Crystal  Space group  Theory  Result
Cu3ZnO4  P-43n  r2SCAN+U  volume 10 Å^3/atom
MnLaBa2Te5  Cmc21, no. 36  r2SCAN+rVV10  net magnetic moment μ 0.0 μ_B/atom
C16H15N3O6  P1, no. 1  r2SCAN+rVV10  energy offset between the first and second valence bands 0.54 eV
YbAg2  I4/mmm  r2SCAN  Vzz(Ag) -1.15 ×10²¹ V/m²; Ag-site field-gradient asymmetry parameter 0.08